BaMnSe4Y [#2] / r2SCAN+rVV10 / average electron effective mass 0.33 m0
Pb3Si2B6O16 [P-1] / r2SCAN / average electron effective mass 1.10 m0
BCaF5 [#31] / r2SCAN / average electron effective mass 0.78 m0
ordered Sr0.5Ca0.5O [#166], (0001) biaxial strain, ε = -1% / PBEsol / average electron effective mass 0.52 m0
Ta2O5 (tantalum(V) oxide) [#12] / r2SCAN+rVV10 / average electron effective mass 0.49 m0
AgGaLa2S5 [#36] / r2SCAN / average electron effective mass 0.64 m0
O6PbTeTi [#188] / r2SCAN / average electron effective mass 0.76 m0
ilmenite CdSnO3 [R-3], +2.4% uniaxial strain along [1-100] / r2SCAN / average electron effective mass 0.20 m0
AgH4C2N3Te2 [P21/c] / rVV10 / average electron effective mass 1.15 m0
Mg4MnSe5 [Cm] / r2SCAN+rVV10 / average electron effective mass 0.27 m0
Zr4PdPtNi2Si4 [Pm] / r2SCAN / average electron effective mass 0.91 m0
C13H22O [#2] / r2SCAN+rVV10 / average electron effective mass 6.60 m0
ordered ZnSnP1.5Sb0.5 [#5] / r2SCAN+SOC / average electron effective mass 0.07 m0
LaBiO2Te [I4mm] / r2SCAN / average electron effective mass 0.22 m0
Al4Ni13O28Sb2Si2 [#12] / r2SCAN+U / average electron effective mass 3.10 m0
GdN3O9 [#14] / r2SCAN+rVV10 / average electron effective mass 5.30 m0